Compound & Symmetry & Functional & Remark & Result \\
\hline
murdochite-type Ni$_{6}$MnO$_{8}$ & - & GGA-PBE & not the ground state & total magnetic moment 13.66 μB per formula unit \\
L12 Ni$_{3}$Fe & Pm$\bar{3}$m & GGA-PBE & - & magnetic moment 4.74 μB per formula unit \\
Fe2Ti3O8 & C2/m & SOGGA & another spin order may be lower & net magnetic moment 8.00 μB/formula unit \\
C6 Ta1 Zr5 & C2/m & r²SCAN & - & total magnetization 0.00 μB per formula unit \\